cubic Al3RhN (space group Pm-3m, no. 221)
functional: PET-OMat-S (machine-learned potential)
unit cell volume (5 atoms): 61.72 Å³

Sb4AlNAs4 (space group I-4)
functional: PBEsol
unit cell volume: 472.4 Å³
number of formula units Z: 2

trigonal In7Pb2 (space group P-31m, no. 162)
functional: r²SCAN
cell volume V (9 atoms): 247.6 Å³

hexagonal FeCo2Ni (space group P-6m2, no. 187)
functional: EAM (force field)
cell volume V: 44.59 Å³
number of formula units Z: 1
volume per atom: 11.15 Å³

orthorhombic Ti8SnGe7Sb4Te4 (space group Cmm2, no. 35)
functional: r²SCAN
cell volume: 935.5 Å³
number of formula units Z: 2

trigonal Sc2TiSnO6 (space group P-3, no. 147)
functional: r²SCAN+rVV10
volume of the conventional unit cell (Z = 2): 273.2 Å³

CaPdZnGa2 (space group I-4m2)
functional: PBEsol
cell volume: 184.2 Å³
number of atoms in the cell: 10
volume per atom: 18.42 Å³

monoclinic Ga2O3 (space group Cc, no. 9)
functional: PBE
unit cell volume (Z = 4): 280.7 Å³

orthorhombic Cs3CoFeO5 (space group Cmc21, no. 36)
functional: r²SCAN+U
cell volume V: 855.2 Å³
number of atoms in the cell: 40

monoclinic Al3SbTe3 (space group Pc, no. 7)
functional: r²SCAN+rVV10
cell volume V (Z = 2): 435.0 Å³

orthorhombic TaNbGe (space group Fmmm, no. 69)
functional: r²SCAN
unit cell volume (Z = 8): 405.2 Å³

monoclinic Sc3AuSi3 (space group C2/m, no. 12)
functional: r²SCAN
unit cell volume (Z = 4): 501.8 Å³